Computed values

trigonal Rb2NaRhH6 (P-3m1)
functional: r2SCAN
H c-axis RMS displacement at 298 K: 0.187 Å
√⟨u_⊥c²⟩ of H at 298 K: 0.197 Å

hexagonal BaSr2In6O12 (P-6)
functional: r2SCAN
O c-axis RMS displacement at 298 K: 0.074 Å
√⟨u_⊥c²⟩ of O at 298 K: 0.085 Å

orthorhombic Tl2PbCu(NO2)6 (Fmmm)
functional: r2SCAN
rms vibrational amplitude of O in the a direction at 298 K: 0.160 Å
rms displacement of O along the b axis at 298 K: 0.155 Å
O c-axis RMS displacement at 298 K: 0.171 Å

monoclinic K2Ag4S3 (C2/m)
functional: r2SCAN
rms vibrational amplitude of S in the a direction at 298 K: 0.151 Å
rms displacement of S along the b axis at 298 K: 0.130 Å
S c-axis RMS displacement at 298 K: 0.138 Å

tetragonal Ba2NbVO6 (I4/mmm)
functional: r2SCAN+U
Ba c-axis RMS displacement at 298 K: 0.073 Å
√⟨u_⊥c²⟩ of Ba at 298 K: 0.077 Å
Nb c-axis RMS displacement at 298 K: 0.053 Å
√⟨u_⊥c²⟩ of Nb at 298 K: 0.056 Å
V c-axis RMS displacement at 298 K: 0.057 Å
√⟨u_⊥c²⟩ of V at 298 K: 0.059 Å

Pb2As2O5 (P21/c)
functional: r2SCAN
rms vibrational amplitude of Pb in the a direction at 298 K: 0.118 Å
rms displacement of Pb along the b axis at 298 K: 0.116 Å
Pb c-axis RMS displacement at 298 K: 0.112 Å
rms vibrational amplitude of As in the a direction at 298 K: 0.107 Å
rms displacement of As along the b axis at 298 K: 0.106 Å
As c-axis RMS displacement at 298 K: 0.098 Å

rhombohedral RuSiP3O11 (R-3c)
functional: r2SCAN
O c-axis RMS displacement at 298 K: 0.100 Å
√⟨u_⊥c²⟩ of O at 298 K: 0.096 Å

AuSe2O5 (C2/c)
functional: r2SCAN+rVV10
rms vibrational amplitude of O in the a direction at 298 K: 0.123 Å
rms displacement of O along the b axis at 298 K: 0.126 Å
O c-axis RMS displacement at 298 K: 0.135 Å

Nb5Pd4P4 (I4/m)
functional: r2SCAN
Nb c-axis RMS displacement at 298 K: 0.072 Å
√⟨u_⊥c²⟩ of Nb at 298 K: 0.066 Å
Pd c-axis RMS displacement at 298 K: 0.069 Å
√⟨u_⊥c²⟩ of Pd at 298 K: 0.074 Å
P c-axis RMS displacement at 298 K: 0.063 Å
√⟨u_⊥c²⟩ of P at 298 K: 0.070 Å

HgPdP2O7 (C2/c)
functional: r2SCAN
rms vibrational amplitude of Hg in the a direction at 298 K: 0.104 Å
rms displacement of Hg along the b axis at 298 K: 0.142 Å
Hg c-axis RMS displacement at 298 K: 0.111 Å
rms vibrational amplitude of Pd in the a direction at 298 K: 0.089 Å
rms displacement of Pd along the b axis at 298 K: 0.108 Å
Pd c-axis RMS displacement at 298 K: 0.095 Å

monoclinic lutetium pyrosilicate (P2_1/c)
functional: r2SCAN
rms vibrational amplitude of Lu in the a direction at 298 K: 0.073 Å
rms displacement of Lu along the b axis at 298 K: 0.061 Å
Lu c-axis RMS displacement at 298 K: 0.063 Å
rms vibrational amplitude of Si in the a direction at 298 K: 0.059 Å
rms displacement of Si along the b axis at 298 K: 0.061 Å
Si c-axis RMS displacement at 298 K: 0.064 Å

bartelkeite (PbFeGe3O7(OH)2·H2O)
functional: r2SCAN+U
rms vibrational amplitude of Pb in the a direction at 298 K: 0.107 Å
rms displacement of Pb along the b axis at 298 K: 0.100 Å
Pb c-axis RMS displacement at 298 K: 0.097 Å
rms vibrational amplitude of Fe in the a direction at 298 K: 0.079 Å
rms displacement of Fe along the b axis at 298 K: 0.085 Å
Fe c-axis RMS displacement at 298 K: 0.079 Å